DFT results

formula & space group & case & theory & Ge–neighbour distance averaged over the 5 closest atoms [angstrom] \\
\hline
Co2GeSiZr & Cmme & superlattice with 2/2 periodicity & r²SCAN & 2.301 \\